Computed values

We ran r2SCAN+rVV10 on Zn2InGa2As3Te2 [C2] and found that its net magnetic moment is 0.00 μB/formula unit.
When Al4Tc [Cm, no. 8] is calculated with r²SCAN, the total spin moment per formula unit is 0.00 μB.
We ran r2SCAN+rVV10 on ThLaN2Br [P3m1, no. 156] and found that its total spin moment is 0.00 μB per formula unit.
When CsHBr4 [C2/m] is calculated with r²SCAN, the magnetic moment is 0.00 μB/formula unit.
We ran r²SCAN on Fe3V4Sc2C3 [C2/c, no. 15] and found that its magnetic moment is 0.00 μB per formula unit.
When CuTi8O40S7 [P1, no. 1] is calculated with r²SCAN, the magnetic moment is 1.00 μB/formula unit.
When CoCs2F5 [I4mm, no. 107] is calculated with r²SCAN, the magnetic moment per formula unit is 0.00 μB.
We ran r²SCAN on WLaBaNaO6 [Pnnn, no. 48] and found that its total magnetic moment is 0.00 μB per formula unit.
When LiRbS [P4/nmm, no. 129] is calculated with HSE, the total magnetic moment per formula unit is 0.00 μB.
When NiCuSr2O3Se [P4/nmm, no. 129] is calculated with DFT-LDA (remark: another spin order may be lower), the net magnetic moment per formula unit is 1.07 μB.
We ran HSEsol on Be7Se4S3 [R3, no. 146] and found that its magnetic moment is 0.00 μB per formula unit.
When Pd8In2Sb [P4/mmm] is calculated with r²SCAN, the magnetic moment is 0.00 μB per formula unit.
We ran r2SCAN+rVV10 on Cd2HgTeSe2 [Cmc21, no. 36] and found that its total magnetic moment per formula unit is 0.00 μB.
We ran r²SCAN on Mg5Ce4Ge6 [Cmc21, no. 36] and found that its net moment is 0.00 μB/formula unit.
We ran r²SCAN on silver orthophosphate [P-43n, no. 218] and found that its magnetic moment per formula unit is 0.00 μB.
We ran r²SCAN on Re2Nb3Hf9 [P63/mmc, no. 194] and found that its net magnetic moment is 0.00 μB per formula unit.